DFT results

Compound & Space group & Method & Remark & Result \\
\hline
thallium magnesium chloride (Tl₂MgCl₄) & Pbam & DFT-r2SCAN & - & total spin moment 0.00 μB/formula unit \\
ScZr3N4 & Pm-3m & DFT-r2SCAN & - & magnetic moment 0.00 μB/formula unit \\
intermetallic Mg₅TiSn₂ & C222 & PBEsol+SOC & another spin order may be lower & total magnetic moment 1.11 μB/formula unit \\
magnesium zinc oxide (MgZn₂O₃) & Cmc2₁ & DFT-HSE06 & - & total magnetic moment 0.00 μB per formula unit \\
barium chromium niobium oxide (Ba₂CrNbO₆) & R3m & DFT-r2SCAN & - & total magnetic moment 0.00 μB per formula unit \\
CoFe2Se4 & C2/m & PBEsol+SOC & other calculations of this phase find no net moment & magnetic moment 2.46 μB per formula unit \\
Ba3Fe3NbSi2O14 & P321 & r2SCAN+U & the magnetic order is undecided & magnetic moment per formula unit 5.00 μB \\
intermetallic TiFe₃ & Fm3̄m & DFT-r2SCAN & - & total magnetic moment 5.42 μB per formula unit \\
FePS₃ & C2/m & PBE+U & in its own antiferromagnetic order & total spin moment 0.00 μB/formula unit \\
intermetallic SmNi₄Sn₂ & I4/mcm & DFT-PBEsol & other calculations of this phase find no net moment & magnetic moment 5.74 μB/formula unit \\
indium cobalt gallium fluoride (InCoGaF₆) & C2 & AM05 & another spin order may be lower & magnetic moment 3.00 μB/formula unit \\
Zr₂₀Sb₁₂N₃I & P3̄1m & DFT-r2SCAN & - & net magnetic moment 0.00 μB per formula unit \\
sodium beryllium aluminum phosphide (NaBeAlP₂) & P2₁/m & DFT-HSE06 & - & total magnetic moment per formula unit 0.00 μB \\
lithium titanium telluride (LiTiTe₂) & P3̄m1 & GAM & - & magnetic moment 1.0 μB per formula unit \\
magnesium vanadium sulfide (Mg₂V₃S₅) & P3̄m1 & DFT-r2SCAN & - & magnetic moment 0.00 μB per formula unit \\
Hf₅Pt₂Cu₃In₃Sn₂ & R3m & r2SCAN+rVV10 & - & magnetic moment 0.00 μB per formula unit \\